Computed values

Crystal  Symmetry  Theory  Formation energy [eV/atom]
Y2Rh4Zn2B  I4/mmm  DFT (r2SCAN)  -0.7